DFT results

r2SCAN gives HgCu₂SiS₄ in I4̄2m an average vibrational frequency of the copper atoms of 111 cm^-1, an average vibrational frequency of the mercury atoms of 58 cm^-1, an average vibrational frequency of the silicon atoms of 374 cm^-1 and an average vibrational frequency of the sulfur atoms of 273 cm^-1.

r2SCAN with HSE06 band edges predicts that a vacant Se site (Va_Se) in AlGaCu₂Se₂S₂ in C2 (in the growth that favours it most) has an energy of formation for net charge +2 with the electron chemical potential at the VBM of 1.32 eV, an energy of formation for net charge +1 with the electron chemical potential at the VBM of 2.48 eV, an energy of formation for net charge 0 with the electron chemical potential at the VBM of 2.12 eV, an energy of formation for net charge -1 with the electron chemical potential at the VBM of 3.61 eV and an energy of formation for net charge -2 with the electron chemical potential at the VBM of 5.59 eV.

HSE06 predicts that Ag₂InSb in Pmmm has a calculated energy gap of 0.0 eV.

HSE06 predicts that TiTa in P3̄m1 (2 + 2 superlattice) has a density of states within about 0.4 eV of the Fermi energy of 0.978 states/eV per atom.

r2SCAN+rVV10 gives a P6/mmm SrPd₅ (101̄0)/P2₁/c La₂Si₂O₇ (001) stack (remark: this method failed a lab check: work of separation) a work of interfacial separation of 1.29 J/m2.

r2SCAN predicts that MoBa₃O₆ in C2/m has an effective mass of holes at 4° to the bc-plane normal of 1.6 m₀, a m_h at 4° to [001] of 1.8 m₀ and a hole mass along the b-axis of 3.0 m₀.

HSE06+SOC gives electrons in KBiS2 in R-3m a S at carrier concentration 1e+18 cm⁻³ and T = 300 K of -389 μV/K, a S at carrier concentration 1e+19 cm⁻³ and T = 300 K of -202 μV/K and a S at carrier concentration 1e+20 cm⁻³ and T = 300 K of -73 μV/K.

r2SCAN+U predicts that CrInAsO₆ in P4₂nm has a nearest-neighbour bond length d(As–O) of 1.83 Å, a nearest-neighbour bond length d(Cr–O) of 1.91 Å and a nearest-neighbour bond length d(In–O) of 2.08 Å.